Simulation summary

Task: estimate the AM05 result for MnWP2 (space group P63/mmc) (remark: other calculations of this phase find no net moment).
Answer: magnetic moment 1.46 μB/formula unit

Q: What does r2SCAN+rVV10 give for triclinic OsRhYS5 (space group P-1)?
A: The magnetic moment is 0.00 μB/formula unit.

Q: What does r²SCAN give for NiPd5In2 (space group I4mm)?
A: The total spin moment is 0.00 μB per formula unit.

Task: estimate the r²SCAN result for tetragonal In3Cs2 (space group I4/mmm).
Answer: total spin moment 0.00 μB per formula unit

Q: What does PBE+U give for tetragonal Mn4CsO8 (space group I4/m) (remark: another spin order may be lower)?
A: The net magnetic moment is 13.0 μB per formula unit.

Task: estimate the r²SCAN result for tetragonal iron(II) selenide (space group P4/nmm).
Answer: total magnetic moment 0.00 μB per formula unit

Task: estimate the r²SCAN result for orthorhombic chromium(II) orthosilicate (space group Fddd).
Answer: net magnetic moment 0.00 μB/formula unit

Task: estimate the r2SCAN+U result for monoclinic CoNa2O3 (space group C2/m).
Answer: net magnetic moment 0.00 μB/formula unit

Task: estimate the PBE result for cubic PbSc3B (space group Pm-3m).
Answer: total spin moment 0.00 μB/formula unit

Q: What does r2SCAN+U give for perovskite gadolinium chromite (remark: the magnetic order is undecided)?
A: The magnetic moment per formula unit is 0.00 μB.

Task: estimate the r²SCAN result for orthorhombic calcium thiogallate (space group Cccm).
Answer: total magnetic moment per formula unit 0.00 μB

Task: estimate the r²SCAN result for tetragonal MnNdGe (space group P4/nmm) (remark: 4f moments left out).
Answer: magnetic moment per formula unit 0.00 μB

Q: What does HSE06 give for Fe5Si (space group P4/mmm)?
A: The magnetic moment is 13.31 μB/formula unit.

Q: What does r²SCAN give for monoclinic Ga3CuNi2Y6Lu6Ge6 (space group P21/m) (remark: the magnetic order is undecided)?
A: The total magnetic moment per formula unit is 0.00 μB.

Q: What does PBE+U give for RbPCrO4 (space group Pna21)?
A: The total magnetic moment per formula unit is 0.00 μB.

Task: estimate the r2SCAN+rVV10 result for rhombohedral Np3InRb3S8 (space group R-3m).
Answer: net magnetic moment 11.00 μB/formula unit